First-principles data

CaSn2Se4 (Cmcm), 119Sn Mössbauer spectrum by r²SCAN+rVV10 → isomer shift against CaSnO3 or SnO2 (Sn) 2.59 mm/s, quadrupole splitting (Sn) 0.27 mm/s, field gradient Vzz (Sn) -3.18 ×10²¹ V/m², field gradient's asymmetry (Sn) 0.39
Bi2Ni2LaMg (P-3m1) by SevenNet-0 (machine-learned potential) (remark: doubtful: it relaxed to a cell whose proportions differ from the given one's by over 8%) → shear modulus (Hill average) 20.45 GPa, Young's modulus (Hill average) 55.55 GPa, elastic constant C11 101.5 GPa, elastic constant C12 42.13 GPa, elastic constant C13 55.06 GPa, elastic constant C33 81.49 GPa
Ga2Te2S (Imm2), electrons by r²SCAN + SOC → Seebeck coefficient at 300 K (doping 1e+18 per cm³) -441 μV/K, Seebeck coefficient at 300 K (doping 1e+19 per cm³) -249 μV/K, Seebeck coefficient at 300 K (doping 1e+20 per cm³) -102 μV/K, Seebeck coefficient at 300 K (doping 1e+21 per cm³) -54 μV/K
AlCuOSe (P4/nmm) by HSE03 → computed band gap 0.00 eV